Calculated properties

According to PET-OMat-S (machine-learned potential), Pb3SeTe2 (P-3m1) has a unit cell volume of 201.3 Å³ and a number of formula units Z of 1.

According to MACE-MPA-0 (machine-learned potential), Ga₄AlAs₃Sb₂ (Imm2) has a unit cell volume (20 atoms) of 518.0 Å³ and a volume per atom of 25.90 Å³.

At the r2SCAN level, La₃Pt₄P₂ (C2/m) shows a unit cell volume of 391.7 Å³, a number of atoms in the cell of 18 and a volume per atom of 21.76 Å³.

According to PBEsol, AlB₂ (P6/mmm) has a unit cell volume of 25.46 Å³ and a number of formula units Z of 1.

According to HSE06, Li2MgBr4 (Cmmm) has a unit cell volume (14 atoms) of 333.4 Å³.

According to r2SCAN+rVV10, AgCuCdSnS4 (I-4) has a unit cell volume of 359.2 Å³ and a number of atoms in the cell of 16.

According to MACE-MPA-0 (machine-learned potential), La2FeTiS6 (Fm-3m) has a unit cell volume of 817.8 Å³ and a number of atoms in the cell of 40.

At the PBE level, Cd₂AsI (R-3m) shows a unit cell volume (hexagonal axes) of 336.2 Å³ and a number of atoms in the cell of 12.